According to r2SCAN, CaGeSeO6 in P312 (at 600 K) has a frequency at 50% cumulative lattice thermal conductivity for 100 nm grains of 113 cm⁻¹ and a frequency at 90% cumulative lattice thermal conductivity for 100 nm grains of 319 cm⁻¹.

At the r2SCAN level, CdCu2S4Sn in Pmn21 (at a temperature of 300 K) shows a frequency at 50% cumulative lattice thermal conductivity for 100 nm grains of 43 cm⁻¹ and a frequency at 90% cumulative lattice thermal conductivity for 100 nm grains of 95 cm⁻¹.

According to r2SCAN, Cl6Gd3N in P-1 (at a temperature of 300 K) has a frequency at 50% cumulative lattice thermal conductivity for 100 nm grains of 31 cm⁻¹ and a frequency at 90% cumulative lattice thermal conductivity for 100 nm grains of 239 cm⁻¹.

At the r2SCAN level, PtIn6Ga2O8 in Fm-3m (at 300 K) shows a frequency at 50% cumulative lattice thermal conductivity for 100 nm grains of 65 cm⁻¹ and a frequency at 90% cumulative lattice thermal conductivity for 100 nm grains of 142 cm⁻¹.

According to r2SCAN+U, InNi2O6Sb in R3 (at a temperature of 300 K) has a frequency at 50% cumulative lattice thermal conductivity for 100 nm grains of 90 cm⁻¹ and a frequency at 90% cumulative lattice thermal conductivity for 100 nm grains of 188 cm⁻¹.

According to r2SCAN, CuSe3SnY in P21/m (at a temperature of 300 K) has a frequency at 50% cumulative lattice thermal conductivity for 100 nm grains of 38 cm⁻¹ and a frequency at 90% cumulative lattice thermal conductivity for 100 nm grains of 124 cm⁻¹.

According to r2SCAN, BaB2S4 in Cc (at 300 K) has a frequency at 50% cumulative lattice thermal conductivity for 100 nm grains of 51 cm⁻¹ and a frequency at 90% cumulative lattice thermal conductivity for 100 nm grains of 347 cm⁻¹.

At the r2SCAN level, AlLa3NiS7 in P63 (at a temperature of 600 K) shows a frequency at 50% cumulative lattice thermal conductivity for 100 nm grains of 38 cm⁻¹ and a frequency at 90% cumulative lattice thermal conductivity for 100 nm grains of 103 cm⁻¹.